Calculated properties

Compound  Space group  Functional  Bulk resistivity times mean free path along the axis where the product is largest [×10⁻¹⁶ Ω m²]
SrCaAl2Si2  No. 164  r²SCAN  32.8
Ce2NbWN6  No. 14  r²SCAN  26.9